First-principles data

Within r2SCAN, GaZr2 (I4/mcm) is found to have a mean linear thermal expansion (100 K) of 6.4 ppm/K, a mean linear thermal expansion (200 K) of 8.6 ppm/K, a mean linear thermal expansion (300 K) of 9.2 ppm/K, a mean linear thermal expansion (400 K) of 9.5 ppm/K, a mean linear thermal expansion (500 K) of 9.7 ppm/K and a mean linear thermal expansion (700 K) of 9.9 ppm/K.

BeGeSb2 (I-42d) was studied in r2SCAN+rVV10, where its mean linear thermal expansion (1000 K) equals 7.8 ppm/K and its mean linear thermal expansion (1300 K) equals 7.9 ppm/K.

CrLaGe3 (P63/mmc) was studied in r2SCAN, where its mean linear thermal expansion (1000 K) equals 16.2 ppm/K.

Within r2SCAN, tr3-CaSi2 is found to have a mean linear thermal expansion (1000 K) of 10.3 ppm/K and a mean linear thermal expansion (1300 K) of 10.3 ppm/K.